First-principles data

[MS1] ScCuSe2 [P2/m] (remark: doubtful: it includes the strain energy of another functional's geometry): formation energy = -1.14 eV per atom
[SevenNet-l3i5 (machine-learned potential)] SrCaLu4O8 [Amm2, no. 38]: bulk modulus = 125 GPa
[r2SCAN+U] Li2MnSnCl6 [R3, no. 146]: energy above hull = 40 meV/atom, density = 2.94 g/cm³, formation energy with spin-orbit coupling = -1.613 eV/atom
[PET-MAD-S 1.6 (machine-learned potential)] ZrTiCSe [P63mc], neutral Ti interstitial, 32-atom cell, from the pure elements: formation energy = 4.11 eV
[r2SCAN] sodium arsenide (Na3As) [P6_3/mmc, no. 194]: mean Bader basin volume (Na) = 11.6 Å³, mean Bader basin volume (As) = 63.9 Å³
[PBEsol] Pd3Ga2 [I4/mmm, no. 139]: density of states within about 0.2 eV of the Fermi level = 0.330 states/eV per atom
[HSE06] InSiSe3 [P-31m]: theoretical band gap = 1.47 eV
[r2SCAN+rVV10] Na2USnSe4 [P2/m, no. 10]: magnetic moment = 0.00 μB per atom
[r2SCAN, against HSE06's band edges] BaPbSe2 [Fd-3m], K on Ba's site (remark: with a trapped carrier that spread in a larger cell): defect's acceptor level, above the valence-band top = 0.37 eV, defect's deepest level, from the nearer band edge = 0.37 eV
[r2SCAN] Ti4IrZn [C2/m, no. 12]: absorption of a small sphere in water (400 to 700 nm) = 13 μm²/μm³, absorption of a small sphere in water (700 to 1350 nm) = 3.6 μm²/μm³
[r2SCAN+rVV10] CsCd4P3 [P4/mmm]: isochoric specific heat at 298 K = 0.282 J/(g K)
[r2SCAN] Sc2WRuC3 [Cm, no. 8]: resistivity times mean free path along worst axis = 28.9 ×10⁻¹⁶ Ω m²
[r2SCAN+U] NaBiNiO4 [Imma, no. 74]: electron mass (along b) = 0.46 m_e, electron mass (along c) = 0.53 m_e, electron mass (along a) = 0.65 m_e
[r2SCAN+rVV10 with HSE06 band edges] Pmn21 Ag3PS4(010) on F-43m BeSe(111)A: valence offset (film less substrate) = -0.15 eV, conduction offset (film less substrate) = -1.19 eV
[r2SCAN+rVV10] Hf0.53Y0.47O1.24N0.35 glass (remark: a learned potential made the glass): Cahill-Pohl minimum thermal conductivity at 300 K = 0.88 W/(m K), Cahill-Pohl minimum thermal conductivity at high temperature = 0.98 W/(m K), longitudinal speed of sound = 4.97 km/s, transverse speed of sound = 2.55 km/s
[r2SCAN with HSE06 band edges] Lu2SiO5 [P21/c], interstitial O, in the growth that favours it most (remark: further charges may be stable): formation energy with Fermi level in mid gap = 1.25 eV